First-principles data

Crystal	Symmetry	Theory	Hole Fröhlich coupling constant	Electron Fröhlich coupling constant
F1 O1 Y1	P2_1/c, monoclinic	DFT-r2SCAN	5.5	2.4
BaZr(BO3)2	R-3	DFT-r2SCAN	7.4	5.0
WMo3Se8	P-6m2	DFT-r2SCAN	0.035	0.024
Ca1 F2	Fm-3m, cubic	DFT-r2SCAN	7.9	3.5